With r²SCAN, we obtain for La5Zn2Sn (I4/mcm) a conventional cell volume of 984.5 Å³ and a number of formula units Z of 4.

With r2SCAN+rVV10, we obtain for Li3IrPt4 (P3m1) a cell volume of 110.9 Å³ and a number of atoms in the cell of 8.

Calculations on InGa3N4 (P63mc) with r²SCAN yield a unit cell volume of 197.3 Å³, a number of formula units Z of 2 and a volume per atom of 12.33 Å³.

Calculations on CH3GeNO (Pnma) with r2SCAN+rVV10 yield a volume of the conventional unit cell of 343.8 Å³ and a number of formula units Z of 4.